Simulation summary

[DFT (r2SCAN)] tetragonal MoPd12Sn3 (P4/mmm): Mo magnetic moment = 1.09 Bohr magnetons
[DFT (r2SCAN)] orthorhombic MnNiAs (Pnma): Mn magnetic moment = 3.92 Bohr magnetons, Ni magnetic moment = 0.04 Bohr magnetons, As magnetic moment = -0.05 Bohr magnetons
[DFT (r2SCAN)] Fe2Pd5Au2 (C2/m): Fe magnetic moment = 3.49 Bohr magnetons, Au magnetic moment = 0.06 Bohr magnetons
[r2SCAN+rVV10] EuBrCl (Pnma): Eu magnetic moment = 6.88 Bohr magnetons
[DFT (r2SCAN)] rhombohedral NaTcF6 (R-3): Tc magnetic moment = 1.10 Bohr magnetons, F magnetic moment = 0.05 Bohr magnetons
[DFT (r2SCAN)] La2YbH8 (Immm): Yb magnetic moment = 0.13 Bohr magnetons
[r2SCAN+rVV10] triclinic C30H14CuF8O4 (P-1): Cu magnetic moment = 0.65 Bohr magnetons
[r2SCAN+U+rVV10] rhombohedral K3Tl3VBr8 (R-3m): V magnetic moment = 2.63 Bohr magnetons
[DFT (r2SCAN)] tetragonal CrMn2Co (P4/mmm): Cr magnetic moment = -2.82 Bohr magnetons, Mn magnetic moment = 3.26 Bohr magnetons, Co magnetic moment = 1.69 Bohr magnetons
[DFT (r2SCAN)] Yb2Ge2O7 (Fd-3m): Yb magnetic moment = 0.91 Bohr magnetons
[DFT (r2SCAN)] tetragonal CrNi6In (P4/mmm): Cr magnetic moment = 2.33 Bohr magnetons
[r2SCAN+rVV10] orthorhombic KEuPSe4 (Pnma): Eu magnetic moment = 6.84 Bohr magnetons
[DFT (r2SCAN)] CrFe4Ir (F-43m): Cr magnetic moment = -3.36 Bohr magnetons, Fe magnetic moment = 2.72 Bohr magnetons, Ir magnetic moment = 0.56 Bohr magnetons
[r2SCAN+U+rVV10] trigonal NaCaMnBr6 (P312): Mn magnetic moment = 4.18 Bohr magnetons, Br magnetic moment = -0.05 Bohr magnetons
[r2SCAN+U+rVV10] triclinic Ni(H3PO4)2(H2PO4)2 (P-1): Ni magnetic moment = 1.75 Bohr magnetons
[r2SCAN+U] rhombohedral Cs2V3MoF12 (R-3m): V magnetic moment = 2.02 Bohr magnetons, Mo magnetic moment = 1.76 Bohr magnetons